Compound  Symmetry  Theory  Mean linear thermal expansion coefficient at 300 K [10⁻⁶/K]  Mean Grüneisen parameter at 300 K  Heat capacity at constant pressure at 300 K [J/(mol K)]  Entropy at 298.15 K [J/(mol K)]
Ta2VB6  R-3m  PBEsol  6.087  1.810  147.87  129.33
Mg4NiAg3Sb4  P-43m  PET-OMAD-S (machine-learned potential)  17.52  1.910  294.8  450.2